DFT results

PBEsol run on Ba2Bi2Mg (space group Cmc21) finished: unit cell volume = 777.5 Å³, number of atoms in the cell = 20, volume per atom = 38.88 Å³